Computed values

## Sn₂Ba₃S₇ in P2₁/c, No. 14
r²SCAN+rVV10 results
root-mean-square displacement of Ba along one axis at 0 K: 0.043 Å
root-mean-square displacement of Sn along one axis at 0 K: 0.040 Å
root-mean-square displacement of S along one axis at 0 K: 0.060 Å

## SnMnTeO₆ in P3̄1c, No. 163
r²SCAN+U results
root-mean-square displacement of Mn along one axis at 0 K: 0.046 Å
root-mean-square displacement of Sn along one axis at 0 K: 0.032 Å
root-mean-square displacement of Te along one axis at 0 K: 0.029 Å
root-mean-square displacement of O along one axis at 0 K: 0.053 Å

## ordered ZnGe₀.₅Si₀.₅N₂ in P2₁, No. 4
r2SCAN results
root-mean-square displacement of Zn along one axis at 0 K: 0.039 Å
root-mean-square displacement of Ge along one axis at 0 K: 0.032 Å
root-mean-square displacement of Si along one axis at 0 K: 0.038 Å
root-mean-square displacement of N along one axis at 0 K: 0.048 Å

## InRhLa in P6̄2m, No. 189
r2SCAN results
root-mean-square displacement of La along one axis at 0 K: 0.039 Å
root-mean-square displacement of Rh along one axis at 0 K: 0.046 Å
root-mean-square displacement of In along one axis at 0 K: 0.040 Å

## NiMg₅O₆ in C2/m, No. 12
r²SCAN+U results
root-mean-square displacement of Mg along one axis at 0 K: 0.047 Å
root-mean-square displacement of Ni along one axis at 0 K: 0.037 Å
root-mean-square displacement of O along one axis at 0 K: 0.051 Å

## Zn4P6ON12 in I-43m
r2SCAN results
root-mean-square displacement of Zn along one axis at 0 K: 0.041 Å
root-mean-square displacement of P along one axis at 0 K: 0.036 Å
root-mean-square displacement of O along one axis at 0 K: 0.055 Å
root-mean-square displacement of N along one axis at 0 K: 0.049 Å

## Re₂CoBa₄O₁₂ in R3̄m, No. 166
r²SCAN+U results
root-mean-square displacement of Ba along one axis at 0 K: 0.036 Å
root-mean-square displacement of Co along one axis at 0 K: 0.041 Å
root-mean-square displacement of Re along one axis at 0 K: 0.027 Å
root-mean-square displacement of O along one axis at 0 K: 0.059 Å

## Cr₄GaAgSe₈ in F4̄3m, No. 216
r2SCAN results
root-mean-square displacement of Ag along one axis at 0 K: 0.044 Å
root-mean-square displacement of Ga along one axis at 0 K: 0.043 Å
root-mean-square displacement of Cr along one axis at 0 K: 0.043 Å
root-mean-square displacement of Se along one axis at 0 K: 0.040 Å

## Ga₇Te₁₀ in R32, No. 155
r²SCAN+rVV10 results
root-mean-square displacement of Ga along one axis at 0 K: 0.046 Å
root-mean-square displacement of Te along one axis at 0 K: 0.042 Å

## PtNd₂BaO₅ in P4/mbm, No. 127
r2SCAN results
root-mean-square displacement of Ba along one axis at 0 K: 0.040 Å
root-mean-square displacement of Nd along one axis at 0 K: 0.031 Å
root-mean-square displacement of Pt along one axis at 0 K: 0.027 Å
root-mean-square displacement of O along one axis at 0 K: 0.061 Å

## SrSc2O4 in Cmcm
r2SCAN results
root-mean-square displacement of Sr along one axis at 0 K: 0.038 Å
root-mean-square displacement of Sc along one axis at 0 K: 0.040 Å
root-mean-square displacement of O along one axis at 0 K: 0.055 Å

## WLa₂BaO₇ in P2₁/c, No. 14
r2SCAN results
root-mean-square displacement of Ba along one axis at 0 K: 0.038 Å
root-mean-square displacement of La along one axis at 0 K: 0.033 Å
root-mean-square displacement of W along one axis at 0 K: 0.028 Å
root-mean-square displacement of O along one axis at 0 K: 0.059 Å

## GaLiNa₂As₂ in Cmce, No. 64
r2SCAN results
root-mean-square displacement of Na along one axis at 0 K: 0.075 Å
root-mean-square displacement of Li along one axis at 0 K: 0.088 Å
root-mean-square displacement of Ga along one axis at 0 K: 0.044 Å
root-mean-square displacement of As along one axis at 0 K: 0.044 Å

## manganosite (MnO)
r²SCAN+U results
root-mean-square displacement of Mn along one axis at 0 K: 0.043 Å
root-mean-square displacement of O along one axis at 0 K: 0.058 Å

## CoCsCl₃ in P6₃/mmc, No. 194
r²SCAN+U+rVV10 results
root-mean-square displacement of Cs along one axis at 0 K: 0.050 Å
root-mean-square displacement of Co along one axis at 0 K: 0.050 Å
root-mean-square displacement of Cl along one axis at 0 K: 0.060 Å

## TaHoCa₂O₆ in P2₁/c, No. 14
r2SCAN results
root-mean-square displacement of Ca along one axis at 0 K: 0.049 Å
root-mean-square displacement of Ho along one axis at 0 K: 0.030 Å
root-mean-square displacement of Ta along one axis at 0 K: 0.027 Å
root-mean-square displacement of O along one axis at 0 K: 0.058 Å

## AgLaOS in P4/nmm, No. 129
r2SCAN results
root-mean-square displacement of Ag along one axis at 0 K: 0.052 Å
root-mean-square displacement of La along one axis at 0 K: 0.034 Å
root-mean-square displacement of O along one axis at 0 K: 0.057 Å
root-mean-square displacement of S along one axis at 0 K: 0.055 Å

## Rh₃HfB in Pm3̄m, No. 221
r2SCAN results
root-mean-square displacement of Hf along one axis at 0 K: 0.032 Å
root-mean-square displacement of Rh along one axis at 0 K: 0.036 Å
root-mean-square displacement of B along one axis at 0 K: 0.054 Å